First-principles data

With MEAM (force field), we obtain for FeCo<sub>8</sub>Ni<sub>3</sub> (P-31m) a volume of the unit cell (Z = 1) of 133.3 Å³. Calculations on ZnSe2O4 (C2) with r²SCAN+rVV10 yield a volume of the unit cell of 235.3 Å³, a number of formula units Z of 2 and a volume per atom of 16.81 Å³. With DFT (r2SCAN), we obtain for CsK<sub>2</sub>Au<sub>2</sub> (Cmc2<sub>1</sub>) a volume of the unit cell (20 atoms) of 801.9 Å³ and a volume per atom of 40.09 Å³. Calculations on Pt<sub>3</sub>AgCu<sub>2</sub>Al<sub>2</sub> (Pmmm) with r²SCAN+rVV10 yield a volume of the unit cell (Z = 1) of 111.3 Å³. With DFT (r2SCAN), we obtain for Fe<sub>5</sub>Al<sub>2</sub>Si (I4/mmm) a volume of the unit cell of 189.4 Å³ and a number of atoms in the cell of 16. With GFN1-xTB (tight binding), we obtain for B<sub>3</sub>PN<sub>2</sub> (Cmcm) a volume of the unit cell of 259.4 Å³ and a number of formula units Z of 4. Calculations on Hg<sub>2</sub>SbBr (Pmma) with r²SCAN+D4 yield a volume of the unit cell (Z = 4) of 559.0 Å³. Calculations on IrMnTe<sub>4</sub> (P2/m) with rVV10 yield a volume of the unit cell (6 atoms) of 158.1 Å³. Calculations on TaNb<sub>2</sub>Al<sub>9</sub> (C2/m) with PET-OMat-S (machine-learned potential) yield a volume of the unit cell (Z = 2) of 384.5 Å³. Calculations on AlBNSb (R3m) with DFT (PBEsol) yield a volume of the unit cell (hexagonal axes, Z = 3) of 173.1 Å³. Calculations on Ba<sub>3</sub>Nb<sub>4</sub>O<sub>12</sub> (P4/mmm) with DFT (r2SCAN) yield a volume of the unit cell of 266.4 Å³, a number of formula units Z of 1 and a volume per atom of 14.02 Å³. Calculations on WSnS<sub>4</sub> (P3m1) with r²SCAN+rVV10 yield a volume of the unit cell (Z = 1) of 123.9 Å³. With DFT (r2SCAN), we obtain for KMgP (P4/nmm) a volume of the unit cell of 149.6 Å³, a number of formula units Z of 2 and a volume per atom of 24.93 Å³. Calculations on HgHBr (P1) with PET-OMAD-S+D3(BJ) (machine-learned potential) yield a volume of the unit cell (Z = 2) of 137.2 Å³. Calculations on CaMnF6 (R-3m) with N12 yield a volume of the unit cell (hexagonal axes, Z = 3) of 273.6 Å³ and a volume per atom of 11.40 Å³. Calculations on Ba<sub>2</sub>PdCd (Amm2) with DFT (r2SCAN) yield a volume of the unit cell (8 atoms) of 288.6 Å³.